Simulation summary

Q: What does PET-MAD-S 1.6 (machine-learned potential) give for Co7 Ge6 Ti4 in Im3̄m, No. 229?
A: The conventional cell volume is 437.0 Å³ and the number of formula units Z is 2.

Task: estimate the r²SCAN result for Al2 Si1 Zr1 in I4̄m2, No. 119.
Answer: conventional cell volume (Z = 2) 131.4 Å³ and volume per atom 16.42 Å³